DFT results

| formula | symmetry | functional | avg. distance from Ti to its 12 NNs [Å] | avg. distance from Nb to its 12 NNs [Å] |
|---|---|---|---|---|
| Mg6Ti2NbPb3 | C2/m | r2SCAN | 3.071 | 3.072 |